First-principles data

With TASK, we obtain for KTcO4 (potassium pertechnetate) [Pnma, orthorhombic] a theoretical TASK lowest direct band gap minus fundamental band gap of 0.00 eV.